Task: estimate the r2SCAN+rVV10 with HSE06 band edges result for cubic NaBr(100)/tetragonal SnO₂(100), coincidence cell 2.
Answer: E_v(NaBr) - E_v(SnO₂) 1.46 eV and E_c(NaBr) - E_c(SnO₂) 3.94 eV